DFT results

HSE06 run on trigonal IrNiTeO₆ (P-31c) finished: largest unsigned sphere-projected magnetic moment among nickel sites = 1.75 μB, largest unsigned sphere-projected magnetic moment among iridium sites = 0.51 μB
HSE06 run on monoclinic HfNi₂Se₃ (P2₁/m) finished: largest unsigned sphere-projected magnetic moment among nickel sites = 0.88 μB